DFT results

Task: estimate the r²SCAN+rVV10 result for amorphous aluminum lanthanum barium oxide (Al0.49La0.34Ba0.17O1.415) (remark: a learned potential made the glass).
Answer: mass density (ρ) 4.798 g cm⁻³, E 79.610 GPa, ⟨CN_cation⟩ 5.533, bond length (mean) 2.294 Å and formation energy -3.415 eV per atom

Q: What does r2SCAN give for ScSi3 (I4/mmm)?
A: The calculated density is 2.98 g cm⁻³, the decomposition energy (negative if stable) is 236 meV per atom, the atomisation energy per atom is 4.71 eV per atom and the DOS(E_F) is 0.40 per eV per atom.

Q: What does r2SCAN give for NbMoWPt2Si6 (P1) (ordered P1 structure with 0% unlike-atom pairs)?
A: The calculated density is 9.719 g cm⁻³, the average distance from each atom to its closest neighbor is 2.495 Å, the unit-cell parameter a is 4.739 Å, the lattice parameter b is 6.566 Å and the c lattice constant is 11.16 Å.

Q: What does r²SCAN+rVV10 give for a-In-Si-O (cation ratio In:Si = 79:21) (remark: a learned potential made the glass)?
A: The mass density (ρ) is 5.964 g cm⁻³, the E is 96.108 GPa, the ⟨CN_cation⟩ is 5.303, the bond length (mean) is 2.075 Å and the formation energy is -2.054 eV per atom.